According to r²SCAN+rVV10, cubic HoTl(100)/bct In(110) has a separation work of 2.28 J m⁻², a shortest nearest-neighbor distance across the interface of 3.16 Å and a contact potential difference Φ(HoTl) − Φ(In) of -0.601 eV.
At the r²SCAN+rVV10 level, cubic ScPdSb(110)/tetragonal AlGaAs₂(112) [zincblende (110)] shows a separation work of 1.28 J m⁻², a shortest nearest-neighbor distance across the interface of 2.45 Å and an interfacial dipole shift of -0.391 eV.
According to r²SCAN+rVV10, face-centered cubic Pd(111)/trirutile MgSb₂O₆(001) (remark: this method failed a lab check: work of separation) has a separation work of 2.21 J m⁻².
According to r²SCAN+rVV10, hexagonal YGa₂(112̄0)/hexagonal Yb₃Si₅(101̄0) has a separation work of 2.83 J m⁻² and a shortest nearest-neighbor distance across the interface of 2.35 Å.
At the r²SCAN+rVV10 level, cubic LaS(100)/cubic ZnS(110) (remark: this method failed a lab check: work of separation) shows a separation work of 0.770 J m⁻².
At the r²SCAN+rVV10 level, Fm-3m Al(100) on I-4 InPS4(100) (remark: this method failed a lab check: work of separation) shows a separation work of 0.778 J m⁻².
According to r²SCAN+rVV10, face-centered cubic Pt(111)/hexagonal C(0001) has a separation work of 0.594 J m⁻², a shortest nearest-neighbor distance across the interface of 3.33 Å and a contact potential difference Φ(Pt) − Φ(C) of 1.56 eV.
At the r²SCAN+rVV10 level, cubic Ir(100)/cubic TaN(100) shows a separation work of 5.01 J m⁻², a shortest nearest-neighbor distance across the interface of 2.37 Å and a contact potential difference Φ(Ir) − Φ(TaN) of 2.68 eV.